{"formula": "Pd8SnGe2", "sg": "C2/m", "xc": "DFT (r2SCAN)", "electrons per atom (filled shells, Ge 4s)": 1.4, "band centre from the Fermi level (filled shells, Ge 4s) [eV]": -9.44, "electrons per atom (filled shells, Ge 4p)": 2.6, "band centre from the Fermi level (filled shells, Ge 4p) [eV]": -4.38}
{"formula": "Ga2In3P2Sb3", "sg": "R3m, no. 160", "case": "+1% uniaxial strain along [0001]", "xc": "DFT (PBEsol)", "lowest optical phonon at the zone centre (negative if imaginary) [cm⁻¹]": 26.97}
{"formula": "BeNa2S2", "sg": "C2/c, no. 15", "case": "nitrogen replacing sulfur, 1 in 12", "xc": "DFT (PBEsol)", "remark": "doubtful: it relaxed to a cell whose proportions differ from the given one's by over 8%", "theoretical widest gap near the Fermi level [eV]": 2.656, "theoretical gap between filled and empty levels [eV]": 0.638}
{"formula": "InPt2TiSr", "sg": "I-4m2, no. 119", "xc": "PET-MAD-S 1.6 (machine-learned potential)", "shear modulus (Hill average) [GPa]": 29.38, "Young's modulus (Hill average) [GPa]": 79.86, "elastic constant C11 [GPa]": 119.1, "elastic constant C12 [GPa]": 75.18, "elastic constant C13 [GPa]": 79.48, "elastic constant C33 [GPa]": 153.2}
{"formula": "Al6IrGe2", "sg": "P-62m, no. 189", "xc": "DFT (r2SCAN)", "nearest neighbours (Ir–Al) [Å]": 2.54, "nearest neighbours (Al–Ge) [Å]": 2.56}
{"formula": "C9H5N3", "sg": "P21/c, no. 14", "case": "sulfur replacing nitrogen, site 4e at 0.38 0.67 0.72", "xc": "hybrid DFT (HSE06)", "transition level above valence band (+1/0) [eV]": 1.17, "transition level below conduction band (+1/0) [eV]": 1.95}
{"formula": "Cu2ZnGeTe4", "sg": "I-4", "case": "holes", "xc": "HSE06 with spin–orbit coupling", "Seebeck coefficient at 900 K (doping 1e+18 per cm³) [μV/K]": 10, "Seebeck coefficient at 900 K (doping 1e+19 per cm³) [μV/K]": 230, "Seebeck coefficient at 900 K (doping 1e+20 per cm³) [μV/K]": 198, "Seebeck coefficient at 900 K (doping 1e+21 per cm³) [μV/K]": 82}
{"formula": "MoTiSi2C4", "sg": "P3m1, no. 156", "case": "at 4 GPa", "xc": "PBEsol+DMFT", "largest lasting moment of a d shell in the paramagnet [μB]": 0.181, "largest instantaneous moment of a d shell [μB]": 1.759, "mass enhancement of the quasiparticles": 1.152}
{"formula": "CrSrN2", "sg": "Cmce, no. 64", "xc": "DFT (r2SCAN)", "nearest neighbours (Cr–N) [Å]": 1.78, "nearest neighbours (Sr–N) [Å]": 2.55}
{"formula": "Ru2CaBaGe2", "sg": "P4mm, no. 99", "xc": "DFT (r2SCAN)", "interband ε2 (0.5 eV)": 7.7, "interband ε2 (0.75 eV)": 31, "interband ε2 (1 eV)": 23, "interband ε2 (1.25 eV)": 20, "interband ε2 (1.5 eV)": 18, "interband ε2 (2 eV)": 15}
{"formula": "Al2CuFe", "sg": "P4/mmm, no. 123", "xc": "DFT (r2SCAN)", "states at the Fermi level per eV per atom of its element (Fe 3d)": 0.91, "states at the Fermi level per eV per atom of its element (Cu 3d)": 0.070, "states at the Fermi level per eV per atom of its element (Al 3p)": 0.24}
{"formula": "Ba2SnOF6", "sg": "Cc", "xc": "DFT (r2SCAN)", "refractive indices for light polarised (at θ = 56° from z and φ = 0° from x)": 1.568, "refractive indices for light polarised (along b)": 1.579, "refractive indices for light polarised (at θ = 34° from z and φ = 180° from x)": 1.613}
{"formula": "ScNi6Ge6", "sg": "P6/mmm", "xc": "DFT (r2SCAN)", "absorption of a small sphere in water (400 to 700 nm) [μm²/μm³]": 14, "absorption of a small sphere in water (700 to 1350 nm) [μm²/μm³]": 5.6}
{"formula": "Bi2O3", "sg": "P4/nmm", "xc": "hybrid DFT (HSE06)", "theoretical least direct gap [eV]": 1.37, "measured": "Bi2O3 (β, tetragonal, P-421c): band gap = 2.58 eV"}
{"formula": "La3In2", "sg": "Immm", "xc": "DFT (r2SCAN)", "bulk modulus [GPa]": 44}
{"formula": "Ni4P3S5", "sg": "R3, no. 146", "xc": "DFT (r2SCAN)", "volume [Å³/atom]": 14.4}